Computed values

Calculations on interstitial O (Oᵢ) in rhombohedral lanthanum oxide fluoride with HSE (remark: further charges may be stable) yield a transition level above valence band (0/-2) of 2.38 eV and a transition level below conduction band (0/-2) of 3.47 eV.
Calculations on a vacant Zr site (Vac_Zr) in barium zirconium borate (space group R-3, rhombohedral) with HSE yield a transition level above valence band (0/-2) of 2.05 eV, a transition level below conduction band (0/-2) of 4.01 eV, a transition level above valence band (-2/-4) of 2.42 eV and a transition level below conduction band (-2/-4) of 3.64 eV.
With r2SCAN+rVV10 with HSE06 band edges, we obtain for a S antisite on the Sb site (S_Sb) in Sb₄Se₃S₃ (space group Pmc2₁, orthorhombic) (Wyck. 2b, frac. coords. 0.5 0.21 0.62) (remark: further charges may be stable) a transition level above valence band (+1/-1) of 0.70 eV and a transition level below conduction band (+1/-1) of 0.80 eV.
Calculations on the Sb-S pair (Sb_Si–S_Si) in diamond cubic elemental silicon (space group Fd-3m, cubic) with HSE yield a transition level above valence band (+1/0) of 1.06 eV and a transition level below conduction band (+1/0) of 0.09 eV.
With DD-RSH-CAM, we obtain for a S substitutional on P (S_P) in CdAsP (space group I2₁2₁2₁, orthorhombic) a transition level above valence band (+1/0) of 1.14 eV and a transition level below conduction band (+1/0) of 0.01 eV.
With HSE, we obtain for P on Si's site in LiSi2N3 (space group Cmc21) a transition level above valence band (+1/-1) of 4.61 eV, a transition level below conduction band (+1/-1) of 1.89 eV, a transition level above valence band (-1/-3) of 5.56 eV and a transition level below conduction band (-1/-3) of 0.95 eV.
With HSE, we obtain for a Si substitutional on Al (Si_Al) in AuAlTe₂ (space group Ibam, orthorhombic) a transition level above valence band (+1/0) of 1.27 eV and a transition level below conduction band (+1/0) of 0.13 eV.
With PBE0, we obtain for the H-F pair (Hᵢ–F_O) in magnesium monoxide (space group Fm-3m, cubic) a transition level above valence band (+2/0) of 4.08 eV.